Calculated properties

Compound & System & Method & Strain energy Es [meV/atom] & σ2D (uniaxial, tensile positive) [N/m] \\
\hline
Sn4S5Se3 & sheet, -0.5% uniaxial strain in its plane, at right angles to a shortest lattice vector & LDA & 0.274 & -0.349 \\